DFT (r2SCAN) gives the Ge_Al–Ga_Al complex in wurtzite aluminum nitride a transition level above valence band (+1/-1) of 4.16 eV.

DFT (r2SCAN) gives Bi2Pd3 in No. 72 a unscreened plasma energy of free electrons of 4.26 eV, a least unscreened plasma energy over polarisations of 3.88 eV, a lowest plasmon of 13.65 eV, a plasmonic quality −ε1/ε2 at 633 nm of 0.36, a sunlight absorbed by an opaque piece of 35 % and a daylight through a 10 nm film of 23 %.

DFT (r2SCAN) gives germanium selenide (GeSe) in No. 160 a largest shear thickness coupling k2 of 39.7 %, a largest clamped film e31f of 2.92 C/m² and a largest harvesting figure of 18.5 GPa.

DFT (r2SCAN) gives In2PtSr8 in No. 12 a shear modulus of 10.9 GPa, a Young's modulus of 27.9 GPa, a Poisson ratio of 0.28, a density of 4.40 g/cm³, a hydrostatic bulk modulus of 21.0 GPa and a universal anisotropy index of 0.93.